{"compound": "amorphous Ge30Ag19Te51", "method": "r2SCAN+rVV10", "remark": "a learned potential made the glass", "vibrational entropy (300 K) [k_B per atom]": 5.71, "zero-point energy (ZPE) [meV per atom]": 19.3}
{"compound": "Mo5B2P", "space_group": "I4/mcm, tetragonal", "method": "r2SCAN meta-GGA", "Cv (T = 50 K) [J/(mol K)]": 28.0, "Cv (T = 100 K) [J/(mol K)]": 83.2, "Cv (T = 200 K) [J/(mol K)]": 140.8, "Cv (T = 298 K) [J/(mol K)]": 166.4, "Cv (T = 600 K) [J/(mol K)]": 189.6, "Cv (T = 1000 K) [J/(mol K)]": 196.0}